Calculated properties

Calculations on CaCdF4 (space group P4/mmm, no. 123) with DFT (PBE) yield a unit-cell volume (6 atoms) of 82.97 Å³.
Calculations on Cd2Cl8PdRb2 (space group C2/m, no. 12) with WC yield a unit-cell volume (26 atoms) of 680.4 Å³.
Calculations on Mo3TaTi2 (space group Cmmm, no. 65) with HISS yield a unit-cell volume of 190.3 Å³ and a number of formula units Z of 2.
With hybrid DFT (HSE06), we obtain for CInTiW (space group P6_3mc, no. 186) a unit-cell volume (8 atoms) of 115.5 Å³.
With DFT (LDA), we obtain for TlI (space group Fm-3m) a unit-cell volume of 305.6 Å³ and a number of formula units Z of 4.
With DFT (r2SCAN), we obtain for Cd3Mg2Te6Zn (space group C222, no. 21) a unit-cell volume of 805.7 Å³, a number of formula units Z of 2 and a volume per atom of 33.57 Å³.
With DFT (r2SCAN), we obtain for YSc3O6 (space group P21/m) a unit-cell volume (20 atoms) of 230.2 Å³.
With HISS, we obtain for mercury sulfide (HgS) (space group R3m, no. 160) a unit-cell volume (hexagonal axes, Z = 9) of 457.3 Å³ and a volume per atom of 25.41 Å³.
With DFT (r2SCAN), we obtain for Al18Fe8Si5 (space group R-3, no. 148) a unit-cell volume (hexagonal axes, Z = 3) of 1243 Å³.
With DFT (r2SCAN), we obtain for FeSi-type chromium monosilicide a unit-cell volume of 98.64 Å³ and a number of atoms in the cell of 8.
With r2SCAN+U, we obtain for ScWO4 (space group P2/c) a unit-cell volume (Z = 2) of 137.3 Å³.
Calculations on FeGa3N4 (space group P3m1, no. 156) with DFT (r2SCAN) yield a unit-cell volume (Z = 1) of 91.04 Å³.
With DFT (PBEsol), we obtain for fluorite-type magnesium fluoride a unit-cell volume (Z = 4) of 119.4 Å³.
Calculations on CsMg2Sb2Tl (space group P-3m1, no. 164) with MACE-MPA-0 (machine-learned potential) yield a unit-cell volume of 208.6 Å³, a number of formula units Z of 1 and a volume per atom of 34.77 Å³.
Calculations on CaGaMgO6Pt (space group R3, no. 146) with DFT (LDA) yield a unit-cell volume (hexagonal axes) of 317.7 Å³ and a number of formula units Z of 3.
With hybrid DFT (HSE06), we obtain for BCZr2 (space group Amm2, no. 38) a unit-cell volume of 100.4 Å³, a number of formula units Z of 2 and a volume per atom of 12.55 Å³.